Formula  Space group  Method  Result
Mg2NiZn3  P6_3/mmc  DFT-r2SCAN  solar absorptivity of a planar surface 28 %; plasmonic quality factor −ε_1/ε_2 at 250 nm 1.28; R(250 nm) 65 %; light transmittance τ_v of a layer of thickness 10 nm under daylight illumination 18 %
Li25Lu6Ir5  P4/mmm  DFT-r2SCAN  solar absorptivity of a planar surface 20 %; plasmonic quality factor −ε_1/ε_2 at 633 nm 3.21; R(633 nm) 85 %; light transmittance τ_v of a layer of thickness 10 nm under daylight illumination 65 %; ΔR between polarizations at 633 nm 4 points; ω_p,mid/ω_p,max (principal values) 1
CaGe  Cmcm  DFT-r2SCAN  solar absorptivity of a planar surface 62 %; plasmonic quality factor −ε_1/ε_2 at 633 nm 0.00; R(633 nm) 35 %; light transmittance τ_v of a layer of thickness 10 nm under daylight illumination 30 %; ΔR between polarizations at 633 nm 16 points
Hf2Tc3Ir  P6_3/mmc  DFT-r2SCAN  solar absorptivity of a planar surface 37 %; plasmonic quality factor −ε_1/ε_2 at 450 nm 0.16; R(450 nm) 59 %; ΔR between polarizations at 450 nm 10 points
CaPd2As2  I4/mmm  DFT-r2SCAN  solar absorptivity of a planar surface 48 %; plasmonic quality factor −ε_1/ε_2 at 633 nm 0.05; R(633 nm) 50 %; light transmittance τ_v of a layer of thickness 10 nm under daylight illumination 43 %
CaPd2P2  I4/mmm  r2SCAN+rVV10  solar absorptivity of a planar surface 51 %; plasmonic quality factor −ε_1/ε_2 at 633 nm 0.00; R(633 nm) 41 %
CaCu3Zn2  Cccm  DFT-r2SCAN  solar absorptivity of a planar surface 20 %; plasmonic quality factor −ε_1/ε_2 at 800 nm 2.36; R(800 nm) 87 %; light transmittance τ_v of a layer of thickness 10 nm under daylight illumination 46 %; ΔR between polarizations at 800 nm 13 points; ω_p,mid/ω_p,max (principal values) 0.79
BaNiP  P63/mmc  r2SCAN+rVV10  solar absorptivity of a planar surface 49 %; plasmonic quality factor −ε_1/ε_2 at 633 nm 0.12; R(633 nm) 55 %
AuSn2P  R-3m  r2SCAN+rVV10  solar absorptivity of a planar surface 23 %; plasmonic quality factor −ε_1/ε_2 at 633 nm 0.78; R(633 nm) 74 %; light transmittance τ_v of a layer of thickness 10 nm under daylight illumination 15 %; ΔR between polarizations at 633 nm 2 points; ω_p,mid/ω_p,max (principal values) 0.98
Mg3Pd4Tl  Im-3m  DFT-r2SCAN  solar absorptivity of a planar surface 25 %; plasmonic quality factor −ε_1/ε_2 at 633 nm 1.51; R(633 nm) 71 %; light transmittance τ_v of a layer of thickness 10 nm under daylight illumination 50 %
YNiGa4Ge2  R-3m  r2SCAN+rVV10  solar absorptivity of a planar surface 45 %; plasmonic quality factor −ε_1/ε_2 at 633 nm 0.00; R(633 nm) 56 %
ScOsP  Pnma  DFT-r2SCAN  solar absorptivity of a planar surface 52 %; plasmonic quality factor −ε_1/ε_2 at 633 nm 0.00; R(633 nm) 48 %; light transmittance τ_v of a layer of thickness 10 nm under daylight illumination 24 %; ΔR between polarizations at 633 nm 9 points